[r2SCAN+U] rhombohedral CaF6Ni (space group R-3): cell volume (hexagonal axes, Z = 3) = 306.7 Å³
[r2SCAN+rVV10] tetragonal GaI5Pb (space group P4/n): unit cell volume = 586.9 Å³, number of atoms in the cell = 14
[DFT (PBE)] cubic O2W (space group Pa-3): unit cell volume = 125.3 Å³, number of formula units Z = 4, volume per atom = 10.44 Å³
[EAM (force field)] monoclinic Au5Mg2Pd5 (space group C2/m): cell volume V = 396.4 Å³, number of formula units Z = 2, volume per atom = 16.52 Å³
[r2SCAN0] FeB-type BTi: cell volume (8 atoms) = 83.28 Å³
[PBEsol+D3(BJ)] tetragonal AgAlSnTe4 (space group I-4): cell volume (14 atoms) = 425.2 Å³
[MACE-MPA-0+D3(BJ) (machine-learned potential)] monoclinic LaLuS3 (space group P21/m): volume of the unit cell (10 atoms) = 246.6 Å³
[SCAN] monoclinic In2Li2Se6Si (space group Cc): unit cell volume (44 atoms) = 1129 Å³
[MACE-MPA-0 (machine-learned potential)] HfSi2O6 (space group C2): volume of the unit cell (Z = 2) = 295.2 Å³
[r2SCAN meta-GGA] tetragonal Ir5RuU2 (space group P4/mmm): unit cell volume (8 atoms) = 129.4 Å³
[r2SCAN meta-GGA] cubic B12Ho (space group Fm-3m): unit-cell volume = 417.6 Å³, number of formula units Z = 4
[r2SCAN meta-GGA] cubic KSe2Y (space group Fd-3m): volume of the conventional unit cell (Z = 16) = 1835 Å³
[r2SCAN meta-GGA] trigonal Ag2In2MgSr (space group P-3m1): conventional cell volume (Z = 1) = 149.3 Å³
[DFT (PBEsol)] CuAu-type BiNa: unit-cell volume (2 atoms) = 55.53 Å³
[r2SCAN meta-GGA] tetragonal Cu4MgNiZn2 (space group P4/mmm): unit cell volume = 100.1 Å³, number of atoms in the cell = 8
[PET-OMat-S (machine-learned potential)] Ni3Ag2Cu2 (space group C2/m): cell volume V = 181.5 Å³, number of formula units Z = 2